DFT results

1. Sr3Te4O11 [P-1, No. 2], free holes: r²SCAN + SOC (remark: The holes are so heavy that they may hop rather than move in bands, which the calculation assumes) absolute Seebeck coefficient S(T = 900 K) at doping level N = 1e+18 cm⁻³ 771 μV K⁻¹, absolute Seebeck coefficient S(T = 900 K) at doping level N = 1e+19 cm⁻³ 572 μV K⁻¹, absolute Seebeck coefficient S(T = 900 K) at doping level N = 1e+20 cm⁻³ 373 μV K⁻¹, absolute Seebeck coefficient S(T = 900 K) at doping level N = 1e+21 cm⁻³ 166 μV K⁻¹
2. β-potassium ditelluride [P63/mmc, No. 194], n-type carriers: r²SCAN + SOC (remark: The undoped crystal's own electrons and holes change the coefficient by 10 μV/K or more up to 10¹⁸ per cm³ at 900 K, and the second set's often at heavier doping and lower temperature too. Those values hang on the gap, and on giving electrons and holes the same relaxation time. r2SCAN usually makes a gap too narrow. HSE06 gives these bands a gap of 1.19 eV) absolute Seebeck coefficient S(T = 900 K) at doping level N = 1e+18 cm⁻³ -384 μV K⁻¹, absolute Seebeck coefficient S(T = 900 K) at doping level N = 1e+19 cm⁻³ -350 μV K⁻¹, absolute Seebeck coefficient S(T = 900 K) at doping level N = 1e+20 cm⁻³ -172 μV K⁻¹
3. Sn3As2Te2S4 [R-3m], electrons: r²SCAN + SOC (remark: The undoped crystal's own electrons and holes change the coefficient by 10 μV/K or more up to 10¹⁸ per cm³ at 300 K, up to 10¹⁹ at 600 K and up to 10²⁰ at 900 K, and the second set's often at heavier doping and lower temperature too. Those values, of which some even have their sign reversed, hang on the gap, and on giving electrons and holes the same relaxation time. r2SCAN usually makes a gap too narrow. HSE06 gives these bands a gap of 0.18 eV) absolute Seebeck coefficient S(T = 900 K) at doping level N = 1e+18 cm⁻³ 57 μV K⁻¹, absolute Seebeck coefficient S(T = 900 K) at doping level N = 1e+19 cm⁻³ 32 μV K⁻¹, absolute Seebeck coefficient S(T = 900 K) at doping level N = 1e+20 cm⁻³ -135 μV K⁻¹, absolute Seebeck coefficient S(T = 900 K) at doping level N = 1e+21 cm⁻³ -102 μV K⁻¹
4. RbNbB2O6 [Pmn21], electrons: HSE06 + SOC absolute Seebeck coefficient S(T = 900 K) at doping level N = 1e+18 cm⁻³ -705 μV K⁻¹, absolute Seebeck coefficient S(T = 900 K) at doping level N = 1e+19 cm⁻³ -507 μV K⁻¹, absolute Seebeck coefficient S(T = 900 K) at doping level N = 1e+20 cm⁻³ -313 μV K⁻¹, absolute Seebeck coefficient S(T = 900 K) at doping level N = 1e+21 cm⁻³ -134 μV K⁻¹